{"compound": "gadolinium trifluoride", "space_group": "P63/mmc", "method": "PBE0-1/3", "calculated band gap [eV]": 11.61, "expt.": "GdF3 (Pnma): band gap = 11.0 eV (film)"}
{"compound": "ordered AlP0.25As0.75", "space_group": "Amm2", "system": "P = 4 GPa", "method": "HSE06 hybrid DFT", "calculated band gap [eV]": 1.89}
{"compound": "Mn3Sb(PO4)4", "space_group": "Cm", "method": "r2SCAN+U", "E above hull [meV atom⁻¹]": 69, "density [g/cm^3]": 3.78, "formation enthalpy with spin-orbit coupling [eV per atom]": -2.237}
{"compound": "V(OH)F", "space_group": "P212121", "method": "r2SCAN+U", "volume [Å^3/atom]": 9.5}
{"compound": "manganese(II) titanate-II", "method": "r2SCAN+U", "thermal-conductivity-weighted median phonon mean free path Λ50 at 300 K (Boltzmann transport, r2SCAN with Hubbard U) [nm]": 39.4, "r2SCAN+U BTE 4ph share of heat-carrying phonon scattering at T = 300 K [%]": 6.0}
{"compound": "C9H14CdN3NaO10", "space_group": "P-1", "method": "r2SCAN+rVV10", "E above hull [meV atom⁻¹]": 99, "atomisation energy per atom [eV per atom]": 4.67, "density [g/cm^3]": 2.21}
{"compound": "WTi8CrC10", "space_group": "C2/m", "system": "neutral Cr-on-Ti antisite (site 3 of 4), 40-atom cell, from the pure elements", "method": "GGA-PBEsol", "formation enthalpy [eV]": 2.16}
{"compound": "RbHfF5", "space_group": "Cmce", "method": "r2SCAN meta-GGA", "calculated direct gap Eg^dir [eV]": 7.55, "calculated Eg (with SOC) [eV]": 7.50}
{"compound": "La4ScAg5", "space_group": "P4/mmm", "method": "r2SCAN meta-GGA", "C_abs/V of a small sphere in water (400–700 nm) [μm²/μm³]": 26, "C_abs/V of a small sphere in water (700–1350 nm) [μm²/μm³]": 7.2}
{"compound": "tricopper silicide", "space_group": "Fm-3m", "method": "r2SCAN meta-GGA", "calculated band gap [eV]": 0.00}
{"compound": "BaAl2Te4", "space_group": "I422", "method": "r2SCAN meta-GGA", "remark": "without LO-TO splitting", "highest phonon wavenumber at q = 0 (without LO–TO splitting) [cm⁻¹]": 353}
{"compound": "Ti4CN3", "space_group": "Pm-3m", "method": "r2SCAN meta-GGA", "mean linear expansion coefficient α at 100 K [10⁻⁶/K]": 2.3, "mean linear expansion coefficient α at 200 K [10⁻⁶/K]": 5.4, "mean linear expansion coefficient α at 300 K [10⁻⁶/K]": 7.1, "mean linear expansion coefficient α at 400 K [10⁻⁶/K]": 8.0, "mean linear expansion coefficient α at 500 K [10⁻⁶/K]": 8.5, "mean linear expansion coefficient α at 700 K [10⁻⁶/K]": 9.0}
{"compound": "Re(0001) in contact with CaO(110)", "method": "r2SCAN+rVV10", "remark": "this method failed a lab check: a work of adhesion's change between two substrates", "ideal work of separation (W_sep) [J/m2]": 1.67, "min(W_sep, 2γ_metal) [J/m2]": 1.67, "Young contact angle θY [°]": 119}
{"compound": "PtHfO4", "space_group": "Pmn21", "method": "r2SCAN meta-GGA", "degree of cancellation of the positive thermal expansivity contribution by negative-γ phonon modes at T = 300 K (r2SCAN meta-GGA) [%]": 9, "mean linear thermal expansion coefficient at 300 K within the full quasi-harmonic approximation (r2SCAN) [10⁻⁶/K]": 3.7}
{"compound": "C10H22Br2N4O2", "space_group": "P-1", "method": "r2SCAN+rVV10", "me* at 10° from c [m0]": 3.0, "effective electron mass at 17° to the a* axis [m0]": 5.1, "electron effective mass perpendicular to the ac plane [m0]": 49}
{"compound": "AgAl5Te8", "space_group": "P-42m", "method": "r2SCAN+rVV10", "formation energy [eV per atom]": -0.48}
{"compound": "a-B0.69Si0.23Ca0.08O1.575", "method": "r2SCAN+rVV10", "remark": "a learned potential made the glass", "average BEC of B [e]": 2.23, "average BEC of Ca [e]": 2.39, "average BEC of O [e]": -1.58, "average BEC of Si [e]": 3.27}
{"compound": "barium triflate", "space_group": "C2/c", "system": "n-type carriers", "method": "HSE06+SOC", "Seebeck coefficient at 300 K and a carrier concentration of 1e+18 cm⁻³ [μV K⁻¹]": -648, "Seebeck coefficient at 300 K and a carrier concentration of 1e+19 cm⁻³ [μV K⁻¹]": -450, "Seebeck coefficient at 300 K and a carrier concentration of 1e+20 cm⁻³ [μV K⁻¹]": -258, "Seebeck coefficient at 300 K and a carrier concentration of 1e+21 cm⁻³ [μV K⁻¹]": -93}
{"compound": "Au7Sn", "space_group": "C2/m", "method": "r2SCAN meta-GGA", "second-order elastic constant C44 [GPa]": 18.1, "second-order elastic constant C55 [GPa]": 12.1, "second-order elastic constant C66 [GPa]": 12.7, "second-order elastic constant C15 [GPa]": -5.2, "second-order elastic constant C25 [GPa]": -2.4, "second-order elastic constant C35 [GPa]": 4.7}
{"compound": "ordered HgTe0.5Se0.25S0.25", "space_group": "I-42m", "method": "HSE06+SOC", "undoped Seebeck coefficient at 300 K in the density-of-states scattering model [μV K⁻¹]": -102, "undoped Seebeck coefficient at 600 K in the density-of-states scattering model [μV K⁻¹]": -91, "undoped Seebeck coefficient at 900 K in the density-of-states scattering model [μV K⁻¹]": -79}
{"compound": "BeAl2GeN4", "space_group": "Pmn21", "method": "r2SCAN meta-GGA", "density [g/cm^3]": 4.04, "E_compound − E_competing phases [meV atom⁻¹]": 22, "atomisation energy per atom [eV per atom]": 5.43}
{"compound": "Mg5Zn24", "space_group": "I-43m", "method": "r2SCAN meta-GGA", "CIELAB lightness": 92, "a* coordinate in CIELAB color space": 0.00, "b* value": 0.00, "CIELAB chroma C*": 0.00}
{"compound": "orthorhombic lanthanum lutetium oxide", "system": "T = 300 K", "method": "r2SCAN meta-GGA", "phonon frequency at which cumulative κ_lat reaches 50% of the total [cm⁻¹]": 48, "phonon frequency at which cumulative κ_lat reaches 90% of the total [cm⁻¹]": 214}
{"compound": "MoO(PO4)", "space_group": "P4/n", "method": "r2SCAN+U+rVV10", "magnetization M [μB per atom]": 0.14}